| compound | space group | theory | result |
|---|---|---|---|
| α-Hg | R-3m, rhombohedral | HSE03 | unit-cell volume (hexagonal axes, 3 atoms) 83.56 Å³ |
| Ca2WO4 | I4/mmm | DFT-PBEsol | unit cell volume (Z = 2) 181.3 Å³ |
| chalcopyrite AgAlS2 | - | r2SCAN+rVV10 | cell volume V 335.5 Å³; number of formula units Z 4 |
| Cs2LiYI6 | Fm-3m, cubic | DFT (LDA) | unit cell volume (Z = 4) 1541 Å³; volume per atom 38.53 Å³ |
| alpha-Zr | - | DFT-r2SCAN | volume of the unit cell (2 atoms) 47.00 Å³ |
| V3Cr2 | R-3m, rhombohedral | SevenNet-l3i5 (machine-learned potential) | cell volume (hexagonal axes, Z = 3) 188.9 Å³; volume per atom 12.59 Å³ |
| ScInAl2N4 | P-4m2, tetragonal | vdW-DF-cx | cell volume 102.0 Å³; number of formula units Z 1 |
| BaHgO2 | R-3m, rhombohedral | HSE06+D3 | unit cell volume (hexagonal axes) 275.8 Å³; number of atoms in the cell 12 |